Li2IrSi3 (P63/mmc) by MACE-MPA-0 (machine-learned potential) -> cell volume (Z = 2) 172.6 Å³, volume per atom 14.39 Å³